{"formula": "HfZrO4", "sg": "Pc", "case": "Al on Zr's site next to Mg on Hf's site, an ordered alloy", "xc": "HSE06", "remark": "the host may rearrange around Al_Zr–Mg_Hf(0); Al_Zr–Mg_Hf can rearrange into a lower defect; shallow levels aren't counted", "highest stable q [e]": 0}
{"formula": "C", "sg": "Fd-3m", "case": "Mg on C's site next to Mg on C's site", "xc": "HSE06", "remark": "Mg_C–Mg_C(+2) is lower with its parts further apart; Mg_C–Mg_C(+2) may not be converged; a lower state of Mg_C–Mg_C(+2) may be missing; shallow levels aren't counted", "highest stable q [e]": 2}